Calculated properties

Within HSE06+D3, In2Te3 (No. 44) is found to have a volume of the unit cell (Z = 2) of 339.4 Å³ and a volume per atom of 33.94 Å³. SnMg2F6 (No. 162) was studied in hybrid DFT (HSE06), where its unit cell volume equals 123.8 Å³ and its number of atoms in the cell equals 9. Within DFT-PBEsol, HgMg2Se2Te (No. 36) is found to have a unit-cell volume of 696.5 Å³, a number of formula units Z of 4 and a volume per atom of 29.02 Å³. Ca2MgC3N6 (No. 167) was studied in r2SCAN+rVV10, where its unit cell volume (hexagonal axes) equals 934.6 Å³ and its number of formula units Z equals 6. Within DFT (r2SCAN), NbTi3Ge2 (No. 26) is found to have a unit cell volume of 197.4 Å³, a number of atoms in the cell of 12 and a volume per atom of 16.45 Å³. La8Ga2Ti2O19 (P-1) was studied in DFT (r2SCAN), where its cell volume (Z = 2) equals 983.3 Å³. Within HSE03, Ga3Co4Mn (No. 166) (remark: doubtful) is found to have a cell volume (hexagonal axes) of 320.5 Å³ and a number of formula units Z of 3. Within DFT-PBE, Co5Pd (No. 187) is found to have a volume of the unit cell of 70.38 Å³ and a number of atoms in the cell of 6. Within revPBE, Ga3N2As (No. 119) is found to have a unit cell volume (12 atoms) of 188.6 Å³ and a volume per atom of 15.72 Å³. Ba(OH)2·H2O (No. 6) was studied in r2SCAN+rVV10, where its volume of the conventional unit cell equals 82.24 Å³ and its number of atoms in the cell equals 8. L12 Pt3Sn (Pm-3m) was studied in PET-OMat-S (machine-learned potential), where its volume of the unit cell (Z = 1) equals 66.89 Å³. CsCr2F6 (C2/m) was studied in r2SCAN+U, where its conventional cell volume equals 576.7 Å³ and its number of formula units Z equals 4. Within DFT (r2SCAN), MoVP2 (No. 44) is found to have a unit-cell volume of 110.5 Å³, a number of atoms in the cell of 8 and a volume per atom of 13.81 Å³. YLuK2F8 (P4/mmm) was studied in DFT-PBEsol, where its cell volume equals 352.9 Å³, its number of atoms in the cell equals 24 and its volume per atom equals 14.71 Å³. Within DFT (r2SCAN), NbWCo2 (C2/m) is found to have a unit cell volume (Z = 16) of 869.1 Å³. Within DFT-PBEsol, AuCa4O5 (No. 87) is found to have a unit cell volume (20 atoms) of 267.9 Å³. Within r2SCAN+U, Cu3Mg16O19 (R-3) is found to have a unit cell volume (hexagonal axes, 228 atoms) of 2125 Å³. SnRu4Ti2Ge (No. 123) was studied in DFT (r2SCAN), where its volume of the conventional unit cell equals 116.7 Å³, its number of formula units Z equals 1 and its volume per atom equals 14.58 Å³. Within DFT (r2SCAN), Ti5LiN6 (No. 12) is found to have a volume of the conventional unit cell (24 atoms) of 223.0 Å³. Ag3LiY2Ba2 (No. 107) was studied in SevenNet-l3i5 (machine-learned potential), where its unit-cell volume equals 486.3 Å³ and its number of atoms in the cell equals 16. V2WCo3GaGe2 (Imm2) was studied in DFT (r2SCAN), where its unit cell volume equals 251.6 Å³ and its number of atoms in the cell equals 18. Within HISS, Zr6N5O (C2/m) is found to have a unit cell volume (Z = 2) of 284.1 Å³ and a volume per atom of 11.84 Å³. Within optB86b-vdW, 2H-WSeS is found to have a unit-cell volume (6 atoms) of 115.4 Å³. Al2GaLuO6 (No. 123) was studied in TM, where its unit cell volume (Z = 1) equals 97.23 Å³. Within DFT-PBEsol, NbCuKN2 (No. 115) is found to have a unit-cell volume of 83.78 Å³, a number of formula units Z of 1 and a volume per atom of 16.76 Å³. In4Rh (No. 123) was studied in DFT (LDA), where its cell volume V (5 atoms) equals 116.1 Å³. NbScO (No. 129) was studied in DFT (r2SCAN), where its unit cell volume equals 83.16 Å³ and its number of formula units Z equals 2. Within DFT (r2SCAN), SnSi2O6 (No. 15) is found to have a cell volume of 436.7 Å³ and a number of atoms in the cell of 36. Within DFT (r2SCAN), Al4AsBi3 (No. 160) is found to have a volume of the conventional unit cell (hexagonal axes, Z = 3) of 713.8 Å³. Within DFT (r2SCAN), K3CaHAs2O8 (C2/m) is found to have a cell volume of 453.6 Å³ and a number of formula units Z of 2. Ga3NP2 (No. 156) was studied in PET-OMat-S (machine-learned potential), where its volume of the conventional unit cell (Z = 1) equals 106.5 Å³. Within DFT-PBE, Cu3Zn2O5 (R-3m) is found to have a conventional cell volume (hexagonal axes) of 295.5 Å³ and a number of formula units Z of 3.